Computed values

Ge3 Si5 Sn6 [R3m]
functional: r²SCAN
cell volume per atom: 26.8 Å³/atom

La1 Na1 S4 Sr2 [P2/m]
functional: MS0
cell volume per atom: 26.5 Å³/atom

Al(SO4)F [P-1]
functional: the Bethe-Salpeter equation (on r2SCAN's bands)
S1 exciton binding energy (BSE): 1.499 eV
ΔEST: 586.9 meV
splitting between the lowest singlet and the first non-dark singlet: 129 meV
energy offset ΔE of the lowest optically bright exciton from the lowest singlet state: 1134 meV

Ca2CrO3(PO4) [Cm]
functional: HSE
largest absolute integrated magnetization in any Cr atomic sphere: 0.77 μB

Sr2BiIrO6 [P21/c], (111) surface, ending in O over O and 2 O
functional: r²SCAN
surface energy γ: 0.71 J/m²

tetragonal perovskite barium plumbate
functional: r²SCAN
energy above the ground-state hull: 0.0 meV/atom
E_coh per atom: 4.59 eV/atom
density: 8.27 g/cm^3
heat of formation with spin-orbit effects included: -1.863 eV/atom
measured: BaPbO3 (perovskite type): density = 8.352 g/cm³ (X-ray cell volume)

AmPdH3 [Pm-3m]
functional: r²SCAN
N(EF) including spin-orbit coupling: 0.74 per eV per atom

CaZn2 [Imma]
functional: r²SCAN
bulk resistivity times mean free path along the axis where the product is largest: 17.8 ×10⁻¹⁶ Ω m²

Co4 Si3 Zn1 [R3], -0.8% biaxial strain in the (0001) plane
functional: r²SCAN
cell volume per atom: 10.9 Å³/atom

Hg1 Mo1 Te2 [P-6m2]
functional: r2SCAN+rVV10
heat of formation: -0.20 eV/atom

Ca3 Pt2 Sn4 [C2/m]
functional: r²SCAN
perceptual lightness L*: 73
CIELAB red-green coordinate a*: 4
b* (CIELAB color): -6
CIELAB chroma C*: 7

Mg1 Rh4 [I4/m]
functional: r²SCAN
single-crystal elastic constant C16: -25.4 GPa

C11H11Br2N2Sb [P2_1/m]
functional: r2SCAN+rVV10
absolute value of eQV_zz/h at the antimony nucleus: 907 MHz
highest NQR transition frequency for Sb: 272 MHz
electric field gradient Vzz at Br: 21.0 ×10²¹ V/m²
bromine electric field gradient (EFG) asymmetry parameter: 0.21
absolute value of eQV_zz/h at the bromine nucleus: 157 MHz
highest NQR transition frequency for Br: 79.0 MHz

Nb1 Sb4 Ta1 [Cm]
functional: r²SCAN
single-crystal elastic constant C46: 9.7 GPa

β-(AlxGa1−x)2O3 (x = 0.75)/β-(AlxGa1−x)2O3 (x = 0.625), (−201) orientation, at the in-plane lattice constant of β-Al1.5Ga0.5O3
functional: a dielectric-dependent hybrid + SOC
remark: this method failed a lab check: barrier for holes
hole barrier from the first layer into the second layer: -0.104 eV

Ba3CrN3 [P63/m]
functional: r²SCAN
interband absorption edge: 0.60 eV
fraction of incident sunlight absorbed by an opaque specimen: 76 %
light transmittance τv of a 10 nm layer: 58 %
hyperbolic spectral bandwidth Δ(ħω): 0.35 eV
average imaginary part of the interband relative permittivity (800–2500 nm): 3.8

C14H16N2Te6 [P-1], at 4 GPa
functional: HISS
computed bandgap: 0.76 eV

Ag1 Au1 Ni2 [Fm-3m]
functional: BEEF-vdW
elastic constant C12: 123.4 GPa
elastic constant C44: 82.90 GPa
largest on-site spin moment: 0.251 μB
Poisson's ratio from the Hill-averaged bulk and shear moduli: 0.380

LiBa5Nb4O15 [R-3m]
functional: r²SCAN
bulk modulus: 131 GPa

C3 Ge4 Si7 [P1]
functional: r²SCAN
lattice parameter along the a axis: 3.528 Å
unit cell dimension b: 6.146 Å
cell parameter along the c axis: 10.74 Å

cesium tetraphenylborate [I-42m]
functional: r2SCAN+rVV10 and r2SCAN
electron Fröhlich coupling constant: 1.07
Eb (electron polaron): 30 meV
effective mass of the electron polaron: 2.7 mₑ
⟨ħω_LO⟩: 28 meV

Pb4Sn3Se2Te5 [R3m]
functional: HSE
remark: doubtful: the cell may not be fully relaxed
computed min. direct gap: 0.637 eV

Mg2 Pd8 Zr1 [C2/m]
functional: r²SCAN
cell volume per atom: 15.7 Å³/atom

Fe1 O6 Se2 Tl2 [C2/m]
functional: r2SCAN+U+rVV10
AFM ordering temperature (TN): 1.4 K
mean-field critical temperature: 7.7 K
Weiss constant θ: -8.7 K

hexagonal Laves phase MgIr2
functional: r²SCAN
shear modulus G: 63 GPa
E: 173 GPa

B1 Ba1 Bi1 S4 [C2/m]
functional: r2SCAN shifted to the HSE06 gap
static refractive index n(0): 2.46
electronic part of the relative permittivity (εel): 6.07
refractive index at a wavelength of 589 nm: 2.66
birefringence in the long-wavelength limit: 0.401
birefringence at 589 nm: 0.573
νd: 8.9

La3PtGa3 [Imm2]
functional: r²SCAN
nearest-neighbour Pt–Ga distance: 2.52 Å
Ga–Ga nearest-neighbor distance: 2.62 Å
nearest-neighbour La–Pt distance: 3.05 Å
nearest-neighbour La–Ga distance: 3.20 Å

B1 O3 P1 Sr3 [P6_3/mmc], n-type carriers
functional: HSE06 + SOC
maximum power factor per unit relaxation time (PF/τ) for Seebeck magnitudes ≥ 100 μV/K at room temperature: 2.6 ×10¹⁰ W/(m K² s)

Ni1 S1 Tl1 [P2_1/c]
functional: r2SCAN+rVV10
6s-projected electron count per Tl site in the occupied bands: 1.8
occupied Tl 6s band centre relative to EF: -5.66 eV
6p-projected electron count per Tl site in the occupied bands: 1.2
3d-projected electron count per Ni site in the occupied bands: 8.8
occupied Ni 3d band centre relative to EF: -1.94 eV
3p-projected electron count per S site in the occupied bands: 4.6

Mg2Ir5SiB2 [P4/mbm], electrons
functional: HSE06 + SOC
thermopower S with 1e+18 carriers/cm³ at 600 K: 7 μV/K
thermopower S with 1e+19 carriers/cm³ at 600 K: 7 μV/K
thermopower S with 1e+21 carriers/cm³ at 600 K: 11 μV/K

Ca122 [I4/mmm]
functional: r²SCAN
phonon free energy at 50 K: 30 meV/atom
phonon free energy at 100 K: 26 meV/atom
phonon free energy at 200 K: 7 meV/atom
phonon free energy at 298 K: -24 meV/atom
phonon free energy at 600 K: -160 meV/atom
phonon free energy at 1000 K: -400 meV/atom

LaInO3(001) deposited on tetragonal GeO2(110)
functional: r2SCAN+rVV10
separation work: 2.46 J/m²
shortest nearest-neighbour distance across the interface: 1.81 Å
interface dipole potential: -2.11 eV